1. CaGeSr in Pnma: r2SCAN r2SCAN Boltzmann-transport lattice thermal conductivity κl along the best-conducting direction at 300 K 1.90 W m-1 K-1, r2SCAN isotope effect P = (κ_pure − κ_nat)/κ_nat on the lattice thermal conductivity at 300 K 1.67 %
2. CaO₆V₂ in C2/m: r2SCAN r2SCAN Boltzmann-transport lattice thermal conductivity κl along the best-conducting direction at 300 K 6.68 W m-1 K-1
3. MgS₂ in Pa-3, temperature: 300: r2SCAN r2SCAN Boltzmann-transport lattice thermal conductivity κl along the best-conducting direction at 300 K 11.44 W m-1 K-1, average LTC at 300 K excluding isotope scattering, from r2SCAN Boltzmann transport calculations 11.75 W m-1 K-1, four-phonon (4ph) share of scattering among the phonons responsible for heat transport at 300 K from the Peierls–Boltzmann equation in r2SCAN 7.4 %, phonon mean-free-path at a normalised accumulated thermal conductivity of 0.5 at 300 K (Peierls–Boltzmann equation, r²SCAN) 33.9 nm, aa component of the lattice thermal conductivity tensor at 300 K (BTE with r2SCAN force constants) 11.44 W m-1 K-1, κph(300 K) parallel to b from the Peierls–Boltzmann equation at the r²SCAN level 11.44 W m-1 K-1
4. BiCuTe₂ in P3m1, temperature: 300: r²SCAN+rVV10 r2SCAN Boltzmann-transport lattice thermal conductivity κl along the best-conducting direction at 300 K 1.56 W m-1 K-1, average LTC at 300 K excluding isotope scattering, from r2SCAN Boltzmann transport calculations 1.45 W m-1 K-1, four-phonon (4ph) share of scattering among the phonons responsible for heat transport at 300 K from the Peierls–Boltzmann equation in r2SCAN 14.1 %, phonon mean-free-path at a normalised accumulated thermal conductivity of 0.5 at 300 K (Peierls–Boltzmann equation, r²SCAN) 38.9 nm, aa component of the lattice thermal conductivity tensor at 300 K (BTE with r2SCAN force constants) 1.56 W m-1 K-1, κph(300 K) parallel to b from the Peierls–Boltzmann equation at the r²SCAN level 1.56 W m-1 K-1
5. Ag2GaAlTe4 in I-4: r²SCAN+rVV10 r2SCAN Boltzmann-transport lattice thermal conductivity κl along the best-conducting direction at 300 K 1.63 W m-1 K-1
6. Li₃NbS₄ in P-43m: r2SCAN r2SCAN Boltzmann-transport lattice thermal conductivity κl along the best-conducting direction at 300 K 2.21 W m-1 K-1
7. CsGaSe₂-mC64, temperature: 300: r²SCAN+rVV10 r2SCAN Boltzmann-transport lattice thermal conductivity κl along the best-conducting direction at 300 K 1.08 W m-1 K-1, average LTC at 300 K excluding isotope scattering, from r2SCAN Boltzmann transport calculations 0.87 W m-1 K-1, four-phonon (4ph) share of scattering among the phonons responsible for heat transport at 300 K from the Peierls–Boltzmann equation in r2SCAN 11.1 %, phonon mean-free-path at a normalised accumulated thermal conductivity of 0.5 at 300 K (Peierls–Boltzmann equation, r²SCAN) 20.7 nm, aa component of the lattice thermal conductivity tensor at 300 K (BTE with r2SCAN force constants) 1.08 W m-1 K-1, κph(300 K) parallel to b from the Peierls–Boltzmann equation at the r²SCAN level 1.08 W m-1 K-1
8. antifluorite Mg₂Si: r2SCAN r2SCAN Boltzmann-transport lattice thermal conductivity κl along the best-conducting direction at 300 K 12.43 W m-1 K-1, ratio of polycrystalline to single-crystal lattice thermal conductivity for 50 nm grains at 300 K in r2SCAN 57.9 %
9. Mg₂O₅Te in C2/c: r2SCAN r2SCAN Boltzmann-transport lattice thermal conductivity κl along the best-conducting direction at 300 K 13.64 W m-1 K-1
10. Lu6WO12 in R-3: r2SCAN r2SCAN Boltzmann-transport lattice thermal conductivity κl along the best-conducting direction at 300 K 4.72 W m-1 K-1